Calculated properties

r2SCAN predicts that Pd8Zn2P [C2/m] has a ρ of 10.35 g/cm^3, an E_hull (compound itself excluded from the hull) of 50 meV per atom, a cohesive energy Ec of 3.97 eV per atom and a total density of states (TDOS) at EF of 0.36 per eV per atom.

HSEsol predicts that iron diboride (FeB2) [Pnma, #62] has a ρ of 6.28 g/cm^3.

r2SCAN+D3(BJ) gives Sn4ZrS5Se5 [P3m1] a ρ of 5.066 g/cm^3, a mean nearest-neighbor separation of 2.627 Å, a lattice constant a of 3.739 Å, a c of 30.35 Å and a mean distance d_avg of the 6 nearest atoms from the Sn site of 2.640 Å.

r2SCAN+U gives Rb3VF6 [C2/m, #12] a ρ of 3.78 g/cm^3.

r2SCAN+rVV10 predicts that YBe[BO3(OH)](OH) [P21/c, #14] has a ρ of 3.85 g/cm^3, an E_hull (compound itself excluded from the hull) of 35 meV per atom and a cohesive energy Ec of 5.95 eV per atom.

r2SCAN gives FePd3 [R-3m, #166] a ρ of 10.82 g/cm^3, an E_hull (compound itself excluded from the hull) of 6 meV per atom, a cohesive energy Ec of 4.39 eV per atom and a total density of states (TDOS) at EF of 0.48 per eV per atom.

r2SCAN+rVV10 gives Ba2SrPb2Sn4 [Cmmm, #65] a ρ of 7.31 g/cm^3, an E_hull (compound itself excluded from the hull) of 170 meV per atom, a cohesive energy Ec of 3.44 eV per atom and a total density of states (TDOS) at EF of 0.42 per eV per atom.

r2SCAN+rVV10 gives Al2O2(CO3) [Pbam, #55] a ρ of 3.33 g/cm^3, an E_hull (compound itself excluded from the hull) of 158 meV per atom and a cohesive energy Ec of 6.15 eV per atom.

r2SCAN+rVV10 predicts that amorphous HfZrZnOx (Hf:Zr:Zn = 67:25:8) (remark: a learned potential made the glass) has a mass density of 8.15 g/cm^3.

optB86b-vdW gives GaOF [Pmmn, #59] a ρ of 5.21 g/cm^3 and an E_hull (compound itself excluded from the hull) of 52 meV per atom.

r2SCAN gives As8S3 [R32, #155] a ρ of 3.30 g/cm^3 and a cohesive energy Ec of 2.96 eV per atom.

r2SCAN gives La3OsO7 [Cmcm, #63] a ρ of 7.22 g/cm^3 and a cohesive energy Ec of 6.58 eV per atom.

r2SCAN+U gives ZnFeInO4 [P21/m, #11] a ρ of 5.99 g/cm^3.

r2SCAN+rVV10 gives In2CrTe6 [C2/c, #15] a ρ of 5.93 g/cm^3, an E_hull (compound itself excluded from the hull) of 69 meV per atom and a cohesive energy Ec of 2.97 eV per atom.

r2SCAN gives Ca3Sn [Pm-3m, #221] a ρ of 3.18 g/cm^3, an E_hull (compound itself excluded from the hull) of 53 meV per atom, a cohesive energy Ec of 2.90 eV per atom and a total density of states (TDOS) at EF of 0.09 per eV per atom.

r2SCAN predicts that ordered Sc0.25Ga0.75N [Pmn21, #31] has a ρ of 5.61 g/cm^3, an E_hull (compound itself excluded from the hull) of 62 meV per atom and a cohesive energy Ec of 4.94 eV per atom.